Calculated properties

r2SCAN+rVV10 predicts that Th2H2TeS2 (R-3m) has a principal component of the electric field gradient at the thorium site of 30.2 ×10²¹ V/m², a Th-site field-gradient asymmetry parameter of 0.00, a magnitude of e²qQ/h at the Th site of 2271 MHz, a highest zero-field quadrupole resonance frequency of the Th nuclei of 681 MHz, a principal component of the electric field gradient at the hydrogen site of -0.44 ×10²¹ V/m² and a H-site field-gradient asymmetry parameter of 0.00. r²SCAN predicts that V<sub>3</sub>SbO<sub>9</sub> (No. 9) has a number of electrons in occupied 3d states per V atom of 2.9, a centre of gravity of the occupied V 3d states with respect to the top of the valence band of -3.84 eV, a number of electrons in occupied 5s states per Sb atom of 1.5, a centre of gravity of the occupied Sb 5s states with respect to the top of the valence band of -5.30 eV, a number of electrons in occupied 5p states per Sb atom of 1.3 and a centre of gravity of the occupied Sb 5p states with respect to the top of the valence band of -3.85 eV. r2SCAN+rVV10 gives hannayite ((NH<sub>4</sub>)<sub>2</sub>Mg<sub>3</sub>(HPO<sub>4</sub>)<sub>4</sub>·8H<sub>2</sub>O) an electron band mass of 0.51 m_0. optB86b-vdW predicts that D019 WIr3 (P63/mmc) (remark: doubtful) has a density of states within about 0.2 eV of the Fermi energy of 0.626 states/eV per atom. r²SCAN predicts that Li<sub>2</sub>HgZnF<sub>6</sub> (No. 146) has an energy above hull (E<sub>hull</sub>) of 30 meV/atom, a cohesive energy E<sub>c</sub> of 3.54 eV atom⁻¹, a mass density of 5.89 g/cm^3 and a ΔH<sub>f</sub> (incl. SOC) of -2.494 eV atom⁻¹. r²SCAN predicts that CaYbH<sub>2</sub>Cl<sub>2</sub> (No. 99) (absolute temperature 300 K) has a median mean free path of heat carriers of 14 nm, a median v<sub>g</sub> of heat-carrying phonons of 2.1 km/s and a median τ of heat-carrying phonons of 6.8 ps. LDA gives CdHgZn<sub>2</sub>S<sub>4</sub> (No. 160) a directionally averaged hole effective mass (harmonic mean) of 0.251 m_0. MACE-MPA-0 (machine-learned potential) gives Ta<sub>8</sub>SiGe<sub>3</sub> (No. 89) a cell volume per atom of 16.7 A^3/atom. r2SCAN+rVV10 gives the single-layer PtSe<sub>2</sub>/NiSi<sub>2</sub>(111) interface an energy per unit area to separate the interface into unrelaxed slabs of 0.845 J/m2, an interfacial spacing of 2.47 angstrom, a contact work function of 4.52 eV and a vacuum level with the sheet relative to that without it of 0.116 eV. r2SCAN+rVV10 gives Cmcm Hf3AlN(001) on P-4m2 AlGaAs2(112) [zincblende (110)] (remark: this method failed a lab check: work of separation) a work of separation of 2.01 J/m2. r²SCAN gives CaYNi<sub>2</sub>Al<sub>4</sub> (No. 38) a distance between the nearest nickel and aluminum atoms of 2.43 angstrom, a distance between the nearest calcium and nickel atoms of 2.80 angstrom and a distance between the nearest yttrium and nickel atoms of 2.82 angstrom. r²SCAN gives A15 Mo<sub>3</sub>Al (No. 223) a cohesive energy per atom of 5.38 eV atom⁻¹. rVV10 gives CuFeBi (No. 129) a density of states within about 0.2 eV of the Fermi energy of 0.424 states/eV per atom, a spin polarization near the Fermi level of -9.15 %, a G<sub>Hill</sub> of 30.45 GPa, a Hill-averaged Young's modulus of 79.68 GPa, a second-order elastic constant C<sub>11</sub> of 118.4 GPa and a second-order elastic constant C<sub>12</sub> of 68.51 GPa. r²SCAN gives Ca<sub>3</sub>MnN<sub>3</sub> (No. 63) (absolute temperature 600 K) a phonon thermal conductivity in the a direction inside one 100 nm grain of 2.6 W m⁻¹ K⁻¹, a phonon thermal conductivity in the b direction inside one 100 nm grain of 2.9 W m⁻¹ K⁻¹ and a lattice thermal conductivity κ<sub>L</sub> of an individual 100 nm crystallite along the c axis of 3.5 W m⁻¹ K⁻¹. r²SCAN predicts that the (001) surface of VRhAs (Pnma) (ending in V over As, from the bulk band edges) has a surface electron affinity of 3.98 eV. PBEsol+DMFT predicts that TiWZn<sub>4</sub> (No. 216) has a maximum PM-phase persistent d-shell moment of 0.126 Bohr magnetons, a maximum short-time (τ = 0) d-shell moment of 1.679 Bohr magnetons and an effective mass enhancement of 1.037.